First-principles data

double perovskite TiCoLa₂O₆ | r2SCAN+U | Co quadrupolar coupling constant CQ (absolute value): 106 MHz | maximum cobalt nuclear quadrupole resonance (NQR) frequency: 22.5 MHz | electric field gradient Vzz at Ti: -0.55 ×10²¹ V/m² | ηQ(Ti): 0.89 | Ti quadrupolar coupling constant CQ (absolute value): 3.29 MHz | maximum titanium nuclear quadrupole resonance (NQR) frequency: 0.646 MHz
CuAsTe2 (Pnma) | r2SCAN+rVV10 | Cu quadrupolar coupling constant CQ (absolute value): 3.66 MHz | maximum copper nuclear quadrupole resonance (NQR) frequency: 1.88 MHz
BiPd₆Mg (P4/mmm) | DFT (r2SCAN) | Bi quadrupolar coupling constant CQ (absolute value): 21.0 MHz | maximum bismuth nuclear quadrupole resonance (NQR) frequency: 3.51 MHz
Cs3Sc2Cl9 (R-3c) | r2SCAN+rVV10 | Sc quadrupolar coupling constant CQ (absolute value): 5.62 MHz | maximum scandium nuclear quadrupole resonance (NQR) frequency: 1.20 MHz
AlSr₂ (I4/mmm) | DFT (r2SCAN) | Al quadrupolar coupling constant CQ (absolute value): 2.39 MHz | maximum aluminum nuclear quadrupole resonance (NQR) frequency: 0.717 MHz
InAgLa (P6̄2m) | DFT (r2SCAN) | In quadrupolar coupling constant CQ (absolute value): 130 MHz | maximum indium nuclear quadrupole resonance (NQR) frequency: 21.5 MHz
La₂SF₄ (R3̄m) | DFT (r2SCAN) | S quadrupolar coupling constant CQ (absolute value): 2.13 MHz | maximum sulfur nuclear quadrupole resonance (NQR) frequency: 1.06 MHz
AgYO (P4/nmm) | DFT (r2SCAN) | O quadrupolar coupling constant CQ (absolute value): 0.727 MHz | maximum oxygen nuclear quadrupole resonance (NQR) frequency: 0.218 MHz
CuBaSeF (P4/nmm) | DFT (r2SCAN) | Cu quadrupolar coupling constant CQ (absolute value): 5.31 MHz | maximum copper nuclear quadrupole resonance (NQR) frequency: 2.65 MHz | electric field gradient Vzz at Se: -1.82 ×10²¹ V/m² | ηQ(Se): 0.00 | electric field gradient Vzz at F: 0.96 ×10²¹ V/m² | ηQ(F): 0.00
InSbSe₂ (R3̄m) | r2SCAN+rVV10 | Sb quadrupolar coupling constant CQ (absolute value): 22.8 MHz | maximum antimony nuclear quadrupole resonance (NQR) frequency: 6.84 MHz | electric field gradient Vzz at Se: 0.65 ×10²¹ V/m² | ηQ(Se): 0.00
Co₅Sc₂B₄ (Fmmm) | DFT (r2SCAN) | B quadrupolar coupling constant CQ (absolute value): 0.907 MHz | maximum boron nuclear quadrupole resonance (NQR) frequency: 0.493 MHz
Hf₄C₂PS (P6̄m2) | DFT (r2SCAN) | S quadrupolar coupling constant CQ (absolute value): 4.70 MHz | maximum sulfur nuclear quadrupole resonance (NQR) frequency: 2.35 MHz
BaAs2O6 (P-31m) | DFT (r2SCAN) | As quadrupolar coupling constant CQ (absolute value): 5.85 MHz | maximum arsenic nuclear quadrupole resonance (NQR) frequency: 2.92 MHz | electric field gradient Vzz at O: -10.8 ×10²¹ V/m² | ηQ(O): 1 | O quadrupolar coupling constant CQ (absolute value): 6.66 MHz | maximum oxygen nuclear quadrupole resonance (NQR) frequency: 1.76 MHz
BaSrPd (C2/m) | r2SCAN+rVV10 | Sr quadrupolar coupling constant CQ (absolute value): 2.05 MHz | maximum strontium nuclear quadrupole resonance (NQR) frequency: 0.337 MHz | electric field gradient Vzz at Pd: -0.62 ×10²¹ V/m² | ηQ(Pd): 0.34 | Pd quadrupolar coupling constant CQ (absolute value): 9.87 MHz | maximum palladium nuclear quadrupole resonance (NQR) frequency: 2.89 MHz
Hf₂Sc₂O₇ (C2/m) | DFT (r2SCAN) | Hf quadrupolar coupling constant CQ (absolute value): 1578 MHz | maximum hafnium nuclear quadrupole resonance (NQR) frequency: 337 MHz
RuCrSb₆ (C2/m) | r2SCAN+rVV10 | Ru quadrupolar coupling constant CQ (absolute value): 27.5 MHz | maximum ruthenium nuclear quadrupole resonance (NQR) frequency: 8.19 MHz
SrGeSe₂ (Pmc2₁) | r2SCAN+rVV10 | Ge quadrupolar coupling constant CQ (absolute value): 63.6 MHz | maximum germanium nuclear quadrupole resonance (NQR) frequency: 10.6 MHz
Nb₂TaAs (I4̄) | DFT (r2SCAN) | As quadrupolar coupling constant CQ (absolute value): 48.0 MHz | maximum arsenic nuclear quadrupole resonance (NQR) frequency: 25.2 MHz
Rb6OBr4 (R-3c) | r2SCAN+rVV10 | O quadrupolar coupling constant CQ (absolute value): 0.068 MHz | maximum oxygen nuclear quadrupole resonance (NQR) frequency: 0.020 MHz
CaZn2P2 (P-3m1) | DFT (r2SCAN) | Zn quadrupolar coupling constant CQ (absolute value): 4.77 MHz | maximum zinc nuclear quadrupole resonance (NQR) frequency: 1.43 MHz | electric field gradient Vzz at P: -0.74 ×10²¹ V/m² | ηQ(P): 0.00
C4H14Al2N2O10P2 (P21/c) | r2SCAN+rVV10 | Al quadrupolar coupling constant CQ (absolute value): 5.41 MHz | maximum aluminum nuclear quadrupole resonance (NQR) frequency: 1.58 MHz | electric field gradient Vzz at P: -1.98 ×10²¹ V/m² | ηQ(P): 0.48
UGeH (Cmcm) | DFT (r2SCAN) | H quadrupolar coupling constant CQ (absolute value): 0.011 MHz | maximum hydrogen nuclear quadrupole resonance (NQR) frequency: 0.008 MHz
AlZn₄Cu₄ (I4/mmm) | DFT (r2SCAN) | Zn quadrupolar coupling constant CQ (absolute value): 2.58 MHz | maximum zinc nuclear quadrupole resonance (NQR) frequency: 0.760 MHz | electric field gradient Vzz at Al: 0.47 ×10²¹ V/m² | ηQ(Al): 0.00 | Al quadrupolar coupling constant CQ (absolute value): 1.68 MHz | maximum aluminum nuclear quadrupole resonance (NQR) frequency: 0.505 MHz
RhMgSr (Pnma) | DFT (r2SCAN) | Mg quadrupolar coupling constant CQ (absolute value): 1.28 MHz | maximum magnesium nuclear quadrupole resonance (NQR) frequency: 0.340 MHz | electric field gradient Vzz at Rh: -3.59 ×10²¹ V/m² | ηQ(Rh): 0.01